DFT (r2SCAN) gives a (010)-oriented surface of Fe$_{3}$Ir$_{8}$ (space group C2/m) (terminated by Fe$_{3}$Ir$_{8}$ over Fe$_{3}$Ir$_{8}$) an E$_{vac}$ − E$_{F}$ of 5.2 eV.
DFT (r2SCAN) gives the CdSe(000$\bar{1}$)/Cr$_{3}$Ga interface a specific interface energy γ$_{i}$ of 1.37 J/m².
DFT (r2SCAN) predicts that NiTi$_{3}$Te$_{6}$ (space group R$\bar{3}$) has a product of resistivity and electron mean free path along the least favourable axis of 52.4 ×10⁻¹⁶ Ω m² and a current spin polarisation P of -15 %.
hybrid DFT (HSE06) gives Tl$_{2}$Zr(BO$_{3}$)$_{2}$ (space group R$\bar{3}$m) a calculated E$_{g}$ of 4.8 eV.
rVV10 gives ordered WS$_{1.25}$Se$_{0.75}$ (space group P3m1) a lowest q = 0 optical phonon frequency ν$_{opt}$ (minus sign if imaginary) of 15.58 cm⁻¹.
r²SCAN+rVV10 shifted to the HSE06 gap gives Y4Te3Se2S2 (space group C2/m) a calculated optical absorption onset relative to E$_{g}$ of 0.05 eV, a direct absorption onset at α = 10 μm⁻¹ of 2.80 eV, a direct-transition absorption coefficient α(589 nm) of 0.00 per μm and an ideal solar cell efficiency η (thickness L = 0.5 μm, direct absorption) of 18.8 %.
r²SCAN+rVV10 predicts that Rb$_{2}$LiInBr$_{6}$ (space group Fm$\bar{3}$m) has a nearest-neighbour bond length d(In–Br) of 2.67 angstrom, a nearest-neighbour bond length d(Li–Br) of 2.68 angstrom and a nearest-neighbour bond length d(Rb–Br) of 3.78 angstrom.
DFT (r2SCAN) gives hexagonal Mg$_{2}$Ni (space group P6$_{2}$22) an imaginary part of the dielectric function at 633 nm of 19.